First-principles data

Formula; Symmetry; Case; Method; Efficiency of one zone of a flat lens at a wavelength of 532 nm [%]
Ba2La2MgTi3O12; R-3m; -; Meep, on r2SCAN with the gap of HSE06; 44
Bi2MgTiO6; R3; gap: HSE06, wavelength: 532, pitch: 239, height: 266; Meep, on r2SCAN with the gap of HSE06; 53